r2SCAN+rVV10 predicts that zinc-blende BeTe(110) covered by cubic CoGa(110) (remark: this method failed a lab check: work of separation) has a work of separation of 1.05 J/m^2.
r2SCAN gives orthorhombic IrRu3 (Pmmn) a cell volume per atom of 13.7 Å³/atom.
a learned potential predicts that non-crystalline Si0.79Al0.21O1.52N0.25 has a ρ_mass of 2.443 g/cm3, an atomic density (N) of 73.205 atoms/nm³ and an average cation coordination of 4.022.
r2SCAN+DMFT at 600 K, paramagnetic predicts that tetragonal BaCu2O5Y (P4/mmm) (double counting: following, bands: r2scan, kelvin: 600) has a DMFT-calculated electronic gap of the paramagnet of 0.0 eV.